AlBP2 (space group Cm) by PET-MAD-S 1.6 (machine-learned potential) => unit-cell volume 416.2 Å³, number of atoms in the cell 24
VTaNbC3 (space group P-3m1) by HSE06 => unit cell volume 123.3 Å³, number of formula units Z 2
tetragonal Rb2TeI6 by r²SCAN+rVV10 => cell volume V 766.8 Å³, number of formula units Z 2
cubic CrFeCoSn (space group F-43m) by HSE06 => volume of the unit cell 242.5 Å³, number of atoms in the cell 16
rhombohedral Au3SeCl (space group R3m) by r²SCAN+rVV10 => unit-cell volume (hexagonal axes, Z = 3) 372.3 Å³, volume per atom 24.82 Å³
rhombohedral SnSe2 (space group R-3m) by vdW-DF-cx => unit cell volume (hexagonal axes, Z = 3) 236.3 Å³, volume per atom 26.25 Å³
monoclinic Pd2Ag7Cu3Sn4 (space group Pm) by PET-OMat-S (machine-learned potential) => cell volume (Z = 1) 283.8 Å³
tetragonal Pb2OF2 (space group P42/nmc) by PBEsol => unit-cell volume 379.3 Å³, number of atoms in the cell 20
YPd7 (space group Fm-3m) by PBEsol => unit cell volume 497.8 Å³, number of formula units Z 4
orthorhombic K3SbS4 (space group Cmc21) by vdW-DF3-opt2 => volume of the unit cell (Z = 4) 901.1 Å³
tetragonal Ti4FeRh (space group P4/mmm) by SevenNet-0 (machine-learned potential) => volume of the conventional unit cell (Z = 1) 89.82 Å³
KNb5O8 (space group P4/m) by r2SCAN => unit cell volume 178.9 Å³, number of atoms in the cell 14
orthorhombic Y2InGaN4 (space group Amm2) by HSE06 => volume of the unit cell 250.7 Å³, number of formula units Z 2
Ba2Pt2InPbGe4 (space group P4mm) by r2SCAN => cell volume V 239.5 Å³, number of formula units Z 1
trigonal InGaP2 (space group P3m1) by GFN1-xTB (tight binding) => unit cell volume 289.5 Å³, number of atoms in the cell 12
hexagonal MnP2O7 (space group P63/m) by r²SCAN+U => unit-cell volume 244.8 Å³, number of atoms in the cell 20, volume per atom 12.24 Å³